First-principles data

tetragonal Zr2Rh2Au (space group No. 127) was studied in PBEsol+DMFT, where its Sommerfeld constant equals 8.710 mJ/(mol K²).
Within PBEsol+DMFT, hexagonal La2Ni2GeP (space group No. 187) is found to have a Sommerfeld constant of 9.558 mJ/(mol K²).
Within PBEsol+DMFT, cubic TaRu2In (space group No. 225) is found to have a Sommerfeld constant of 0.796 mJ/(mol K²).
rhombohedral Ca2Ni3Ga (space group No. 166) was studied in PBEsol+DMFT, where its Sommerfeld constant equals 8.598 mJ/(mol K²).
The (101) surface of rutile MoO2 (space group P42/mnm) (7.8 Å film) was studied in PBEsol+DMFT, where its Sommerfeld constant equals 9.306 mJ/(mol K²).
Within PBEsol+DMFT, tetragonal MgVGe (space group No. 129) (at 2 GPa) is found to have a Sommerfeld constant of 4.395 mJ/(mol K²).
Within PBEsol+DMFT, the (10-10) facet of hexagonal Mg2FeGa3 (space group No. 194) (9.0 Å film) is found to have a Sommerfeld constant of 27.360 mJ/(mol K²).
The (111) surface of Ni6In2N (space group Fm-3m) (13.0 Å film) was studied in PBEsol+DMFT, where its Sommerfeld constant equals 23.274 mJ/(mol K²).
tetragonal Nb4ZrC4 (space group No. 87) was studied in PBEsol+DMFT, where its Sommerfeld constant equals 10.521 mJ/(mol K²).
Within PBEsol+DMFT, tetragonal RuFe2ZnC (space group No. 123) (+3.6% uniaxial strain along [001], other dimensions held) is found to have a Sommerfeld constant of 96.30 mJ/(mol K²).
Within PBEsol+DMFT, tetragonal Ti3FeIr2 (space group No. 123) is found to have a Sommerfeld constant of 11.946 mJ/(mol K²).
rhombohedral LaTiP2 (space group No. 166) was studied in PBEsol+DMFT, where its Sommerfeld constant equals 6.188 mJ/(mol K²).
monoclinic Pt5Ni7 (space group No. 3) was studied in PBEsol+DMFT, where its Sommerfeld constant equals 116.09 mJ/(mol K²).
Within PBEsol+DMFT, HfZrV2Ge2 (space group P4mm) is found to have a Sommerfeld constant of 7.014 mJ/(mol K²).
Within PBEsol+DMFT, tetragonal Ni6GaAs (space group No. 123) is found to have a Sommerfeld constant of 18.760 mJ/(mol K²).
Within PBEsol+DMFT, ThCr2Si2-type NdCo2P2 is found to have a Sommerfeld constant of 33.420 mJ/(mol K²).
Within PBEsol+DMFT, Ba2IrRhTa2F2 (space group P-4m2) is found to have a Sommerfeld constant of 17.144 mJ/(mol K²).
Within PBEsol+DMFT, Cr2TaNbC4 (space group R3m) (R3m order with 20% unlike pairs) is found to have a Sommerfeld constant of 38.488 mJ/(mol K²).
orthorhombic HgRu2P (space group No. 63) was studied in PBEsol+DMFT, where its Sommerfeld constant equals 11.596 mJ/(mol K²).
hexagonal MnCrS4 (space group No. 187) (1 + 1 superlattice) was studied in PBEsol+DMFT, where its Sommerfeld constant equals 16.368 mJ/(mol K²).
orthorhombic Y2Ni2Al (space group No. 71) was studied in PBEsol+DMFT, where its Sommerfeld constant equals 8.705 mJ/(mol K²).
Within PBEsol+DMFT, rhombohedral Mo2GaC (space group No. 166) (on the lattice of Cr2GaC) is found to have a Sommerfeld constant of 10.324 mJ/(mol K²).
Within PBEsol+DMFT, In4Ni4BiSb3 (space group P-43m) is found to have a Sommerfeld constant of 10.96 mJ/(mol K²).
Within PBEsol+DMFT, RhSn2 (space group Cmce) (-1% uniaxial strain along [100]) is found to have a Sommerfeld constant of 2.106 mJ/(mol K²).
tetragonal RuAg7 (space group No. 139) was studied in PBEsol+DMFT, where its Sommerfeld constant equals 19.088 mJ/(mol K²).
Within PBEsol+DMFT, α-Ti (space group P63/mmc) is found to have a Sommerfeld constant of 2.683 mJ/(mol K²). When it is measured, the Sommerfeld coefficient is 3.5 mJ/(mol K²) (hex).
rhombohedral Nb2Mn3Sn (space group No. 166) (on the lattice of Nb2Mn3Ge) was studied in PBEsol+DMFT, where its Sommerfeld constant equals 94.80 mJ/(mol K²).
TiCo3Ni5 (space group Imm2) was studied in PBEsol+DMFT, where its Sommerfeld constant equals 111.15 mJ/(mol K²).
Within PBEsol+DMFT, TiTaWAl (space group P4mm) is found to have a Sommerfeld constant of 6.408 mJ/(mol K²).
hexagonal Co3Ni (space group No. 187) (+0.5% biaxial strain in the (0001) plane) was studied in PBEsol+DMFT, where its Sommerfeld constant equals 56.52 mJ/(mol K²).
Within PBEsol+DMFT, the (10-10) facet of hexagonal W2Fe3Si (space group No. 194) (4.1 Å film) is found to have a Sommerfeld constant of 64.14 mJ/(mol K²).
cubic WIrCoCu (space group No. 216) was studied in PBEsol+DMFT, where its Sommerfeld constant equals 20.408 mJ/(mol K²).